orthorhombic Ba3CF7O3Sc in Cmcm; HSE06+D3; unit-cell volume (Z = 4): 904.2 Å³
tetragonal Ge3Sr5 in I4/mcm; r²SCAN; unit-cell volume (32 atoms): 1052 Å³; volume per atom: 32.87 Å³
rhombohedral BrH2La in R-3m; DFT-LDA; unit-cell volume (hexagonal axes, Z = 6): 419.4 Å³
Ni3Si in Pm-3m; r²SCAN; unit-cell volume (4 atoms): 41.64 Å³
rhombohedral CaSeTeY in R3m; r²SCAN; unit-cell volume (hexagonal axes, 12 atoms): 331.1 Å³; volume per atom: 27.59 Å³
fcc Ir; BLYP; unit-cell volume: 60.88 Å³; number of atoms in the cell: 4; volume per atom: 15.22 Å³
trigonal F6GeKLi in P312; PET-MAD-S 1.6 (machine-learned potential); unit-cell volume (9 atoms): 128.6 Å³; volume per atom: 14.29 Å³
rhombohedral LiO2Ti in R3m; GGA-PBEsol; unit-cell volume (hexagonal axes, 12 atoms): 109.6 Å³; volume per atom: 9.137 Å³
RuCoNiAl6 in Imm2; GGA-PBEsol; unit-cell volume (18 atoms): 276.8 Å³
monoclinic OPSe2Y4 in P2/m; r²SCAN; unit-cell volume (Z = 1): 169.0 Å³
triclinic AsFe4P3Se4 in P1; r²SCAN; unit-cell volume (Z = 1): 177.0 Å³
TiP-type AsZr; r²SCAN; unit-cell volume (8 atoms): 163.9 Å³
K2NaBi in P63/mmc; r2SCAN+D4; unit-cell volume (8 atoms): 313.5 Å³
orthorhombic Ga2In3Pt3 in Pmm2; GGA-PBEsol; unit-cell volume: 155.1 Å³; number of atoms in the cell: 8
cubic FHf in Pm-3m; r²SCAN; unit-cell volume (Z = 3): 93.78 Å³; volume per atom: 15.63 Å³
monoclinic HfS2Se2V in Pm; r2SCAN+D3(BJ); unit-cell volume: 128.0 Å³; number of formula units Z: 1; volume per atom: 21.33 Å³
B20 CoSi; GGA-PBEsol; unit-cell volume: 84.32 Å³; number of formula units Z: 4; volume per atom: 10.54 Å³
tetragonal Ag2CaGe2 in I4/mmm; LAK; unit-cell volume: 217.0 Å³; number of formula units Z: 2
tetragonal N3Nb2Zr in I4/mmm; MACE-MPA-0 (machine-learned potential); unit-cell volume (12 atoms): 138.4 Å³
trigonal ordered InP0.5As0.5 in P3m1; DFT-LDA; unit-cell volume: 104.9 Å³; number of atoms in the cell: 4; volume per atom: 26.23 Å³
K2Li2TiS4 in C222; r²SCAN; unit-cell volume (18 atoms): 435.6 Å³; volume per atom: 24.20 Å³
monoclinic AgCs3K2Sb2 in C2/m; GGA-PBEsol; unit-cell volume (16 atoms): 642.7 Å³; volume per atom: 40.17 Å³
Ba2YbTaO6 in Fm-3m; HSE06+D3; unit-cell volume: 577.2 Å³; number of atoms in the cell: 40
tetragonal CdO3Zn2 in I4/mmm; r²SCAN; unit-cell volume: 133.0 Å³; number of atoms in the cell: 12